1. Au2SrS4 (I4_1/a): r²SCAN n-type DOS effective mass 1.2 m0, N_C (300 K) 3.2e+19 cm^-3, ΔE to next CB 0.75 eV, effective mass of holes 2.3 m0, valence-band density-of-states effective mass 4.9 m0, effective density of states in the valence band at 300 K 2.7e+20 cm^-3
2. Ti4O5 (I4/m): r²SCAN+U n-type DOS effective mass 1.3 m0, N_C (300 K) 3.5e+19 cm^-3, energy offset of the next same-spin conduction band 0.46 eV, effective mass of holes 1.9 m0, valence-band density-of-states effective mass 8.1 m0, effective density of states in the valence band at 300 K 5.8e+20 cm^-3
3. Ba2SiAs2 (P2_1/c): r²SCAN+rVV10 n-type DOS effective mass 0.78 m0, N_C (300 K) 1.7e+19 cm^-3, ΔE to next CB 0.30 eV, effective mass of holes 0.65 m0, valence-band density-of-states effective mass 0.60 m0, effective density of states in the valence band at 300 K 1.2e+19 cm^-3
4. C16H16N4OS (P-1): r²SCAN+rVV10 n-type DOS effective mass 4.8 m0, N_C (300 K) 2.6e+20 cm^-3, ΔE to next CB 0.01 eV, effective mass of holes 11 m0, valence-band density-of-states effective mass 11 m0, effective density of states in the valence band at 300 K 9.8e+20 cm^-3
5. MnBO3 (P-1): r²SCAN+U n-type DOS effective mass 2.1 m0, N_C (300 K) 7.6e+19 cm^-3, energy offset of the next same-spin conduction band 0.22 eV, energy separation to the opposite-spin conduction band minimum 1.69 eV, effective mass of holes 1.2 m0, valence-band density-of-states effective mass 1.4 m0
6. PuTl2RbI6 (R3): r²SCAN+rVV10 n-type DOS effective mass 18 m0, N_C (300 K) 2e+21 cm^-3, energy offset of the next same-spin conduction band 0.00 eV, energy separation to the opposite-spin conduction band minimum 1.70 eV, valence-band density-of-states effective mass 17 m0, effective density of states in the valence band at 300 K 1.7e+21 cm^-3
7. Na2InAlS4 (I-4): r²SCAN+rVV10 n-type DOS effective mass 0.34 m0, N_C (300 K) 4.9e+18 cm^-3, ΔE to next CB 1.20 eV, effective mass of holes 1.1 m0, valence-band density-of-states effective mass 1.1 m0, effective density of states in the valence band at 300 K 3e+19 cm^-3
8. Rb3Sc3PaTe8 (R-3m): r²SCAN+rVV10 n-type DOS effective mass 0.66 m0, N_C (300 K) 1.3e+19 cm^-3, energy offset of the next same-spin conduction band 0.03 eV, energy separation to the opposite-spin conduction band minimum 0.06 eV, valence-band density-of-states effective mass 14 m0, effective density of states in the valence band at 300 K 1.3e+21 cm^-3
9. Ba3Na3As2P (P-62m): r²SCAN+rVV10 n-type DOS effective mass 0.39 m0, N_C (300 K) 6.1e+18 cm^-3, ΔE to next CB 0.34 eV, effective mass of holes 0.40 m0, valence-band density-of-states effective mass 0.51 m0, effective density of states in the valence band at 300 K 9.3e+18 cm^-3
10. Sr3SiAs4 (Pnma): r²SCAN+rVV10 n-type DOS effective mass 3.0 m0, N_C (300 K) 1.3e+20 cm^-3, ΔE to next CB 0.00 eV, effective mass of holes 0.54 m0, valence-band density-of-states effective mass 1.2 m0, effective density of states in the valence band at 300 K 3.4e+19 cm^-3
11. RbAgSe2O8 (C2/m): r²SCAN n-type DOS effective mass 9.3 m0, N_C (300 K) 7.1e+20 cm^-3, ΔE to next CB 4.19 eV, effective mass of holes 4.6 m0, valence-band density-of-states effective mass 16 m0, effective density of states in the valence band at 300 K 1.6e+21 cm^-3
12. AgAs3S5 (C2/m): r²SCAN n-type DOS effective mass 0.28 m0, N_C (300 K) 3.7e+18 cm^-3, ΔE to next CB 0.07 eV, effective mass of holes 0.62 m0, valence-band density-of-states effective mass 0.84 m0, effective density of states in the valence band at 300 K 1.9e+19 cm^-3
13. Li2SiTe3 (Cmc21): r²SCAN+rVV10 n-type DOS effective mass 1.4 m0, N_C (300 K) 4.1e+19 cm^-3, ΔE to next CB 0.18 eV, effective mass of holes 0.57 m0, valence-band density-of-states effective mass 0.97 m0, effective density of states in the valence band at 300 K 2.4e+19 cm^-3
14. PmRa2SbO6 (Fm-3m): r²SCAN n-type DOS effective mass 0.34 m0, N_C (300 K) 5.1e+18 cm^-3, ΔE to next CB 1.12 eV, effective mass of holes 2.7 m0, valence-band density-of-states effective mass 11 m0, effective density of states in the valence band at 300 K 8.9e+20 cm^-3
15. CsZnCrSe3 (P21/m): r²SCAN+rVV10 n-type DOS effective mass 0.57 m0, N_C (300 K) 1.1e+19 cm^-3, energy offset of the next same-spin conduction band 0.36 eV, energy separation to the opposite-spin conduction band minimum 0.92 eV, effective mass of holes 1.5 m0, valence-band density-of-states effective mass 1.5 m0
16. Al3K4Si3O12Cl sodalite: r²SCAN n-type DOS effective mass 0.52 m0, N_C (300 K) 9.5e+18 cm^-3, ΔE to next CB 1.57 eV, effective mass of holes 12 m0, valence-band density-of-states effective mass 9.2 m0, effective density of states in the valence band at 300 K 7e+20 cm^-3
17. C16H13N3O3 (R3): r²SCAN+rVV10 n-type DOS effective mass 4.7 m0, N_C (300 K) 2.5e+20 cm^-3, ΔE to next CB 0.18 eV, effective mass of holes 11 m0, valence-band density-of-states effective mass 9.6 m0, effective density of states in the valence band at 300 K 7.5e+20 cm^-3
18. Hg3CsBr7 (C2/m): r²SCAN+rVV10 n-type DOS effective mass 0.48 m0, N_C (300 K) 8.4e+18 cm^-3, ΔE to next CB 1.13 eV, effective mass of holes 2.3 m0, valence-band density-of-states effective mass 5.2 m0, effective density of states in the valence band at 300 K 3e+20 cm^-3
19. Rb2Zn3PuF12 (R-3m): r²SCAN n-type DOS effective mass 33 m0, N_C (300 K) 4.7e+21 cm^-3, energy offset of the next same-spin conduction band 0.00 eV, energy separation to the opposite-spin conduction band minimum 1.02 eV, effective mass of holes 1.7 m0, valence-band density-of-states effective mass 3.9 m0
20. InYLa2O6 (P2_1/c): r²SCAN n-type DOS effective mass 0.61 m0, N_C (300 K) 1.2e+19 cm^-3, ΔE to next CB 0.24 eV, effective mass of holes 1.8 m0, valence-band density-of-states effective mass 1.9 m0, effective density of states in the valence band at 300 K 6.7e+19 cm^-3
21. Al2CaF8 (C2/c): r²SCAN n-type DOS effective mass 0.59 m0, N_C (300 K) 1.1e+19 cm^-3, ΔE to next CB 1.49 eV, effective mass of holes 7.2 m0, valence-band density-of-states effective mass 6.9 m0, effective density of states in the valence band at 300 K 4.5e+20 cm^-3
22. Ce2Cs2S5 (Cmce): r²SCAN+rVV10 n-type DOS effective mass 12 m0, N_C (300 K) 1.1e+21 cm^-3, ΔE to next CB 0.00 eV, effective mass of holes 1.8 m0, valence-band density-of-states effective mass 4.6 m0, effective density of states in the valence band at 300 K 2.5e+20 cm^-3
23. HgCs2Te2 (I4/mmm): r²SCAN+rVV10 n-type DOS effective mass 0.53 m0, N_C (300 K) 9.6e+18 cm^-3, ΔE to next CB 1.62 eV, effective mass of holes 1.4 m0, valence-band density-of-states effective mass 2.5 m0, effective density of states in the valence band at 300 K 1e+20 cm^-3
24. C24H18CuN8O2 (P-1): r²SCAN+rVV10 n-type DOS effective mass 11 m0, N_C (300 K) 9.7e+20 cm^-3, energy offset of the next same-spin conduction band 0.10 eV, effective mass of holes 41 m0, valence-band density-of-states effective mass 11 m0, effective density of states in the valence band at 300 K 9.3e+20 cm^-3
25. Ag2RaSiS4 (I222): r²SCAN n-type DOS effective mass 0.29 m0, N_C (300 K) 4e+18 cm^-3, ΔE to next CB 1.56 eV, effective mass of holes 0.50 m0, valence-band density-of-states effective mass 0.49 m0, effective density of states in the valence band at 300 K 8.7e+18 cm^-3
26. Sr2PbO8H8 (P2_1/c): r²SCAN n-type DOS effective mass 0.64 m0, N_C (300 K) 1.3e+19 cm^-3, ΔE to next CB 0.45 eV, effective mass of holes 8.5 m0, valence-band density-of-states effective mass 9.9 m0, effective density of states in the valence band at 300 K 7.8e+20 cm^-3
27. C8H8ClN3S (P-1): r²SCAN+rVV10 n-type DOS effective mass 4.5 m0, N_C (300 K) 2.4e+20 cm^-3, ΔE to next CB 0.08 eV, effective mass of holes 7.8 m0, valence-band density-of-states effective mass 7.2 m0, effective density of states in the valence band at 300 K 4.8e+20 cm^-3
28. ReK2Br4Cl2 (C2/m): r²SCAN+rVV10 n-type DOS effective mass 3.5 m0, N_C (300 K) 1.7e+20 cm^-3, energy offset of the next same-spin conduction band 0.03 eV, effective mass of holes 2.0 m0, valence-band density-of-states effective mass 2.8 m0, effective density of states in the valence band at 300 K 1.2e+20 cm^-3
29. C4H10Cl2N6O4Zn (P2_1/c): r²SCAN+rVV10 n-type DOS effective mass 5.7 m0, N_C (300 K) 3.5e+20 cm^-3, ΔE to next CB 0.00 eV, effective mass of holes 4.0 m0, valence-band density-of-states effective mass 3.7 m0, effective density of states in the valence band at 300 K 1.8e+20 cm^-3
30. PaCr2Li2O7 (Cm): r²SCAN+U n-type DOS effective mass 2.4 m0, N_C (300 K) 9.2e+19 cm^-3, energy offset of the next same-spin conduction band 1.56 eV, energy separation to the opposite-spin conduction band minimum 1.81 eV, effective mass of holes 1.8 m0, valence-band density-of-states effective mass 2.5 m0
31. TaZrN3 (Pnma): r²SCAN n-type DOS effective mass 1.5 m0, N_C (300 K) 4.4e+19 cm^-3, ΔE to next CB 0.48 eV, effective mass of holes 0.53 m0, valence-band density-of-states effective mass 0.62 m0, effective density of states in the valence band at 300 K 1.2e+19 cm^-3
32. alpha-manganese monoselenide: r²SCAN n-type DOS effective mass 2.5 m0, N_C (300 K) 1e+20 cm^-3, energy offset of the next same-spin conduction band 0.38 eV, effective mass of holes 0.37 m0, valence-band density-of-states effective mass 0.82 m0, effective density of states in the valence band at 300 K 1.9e+19 cm^-3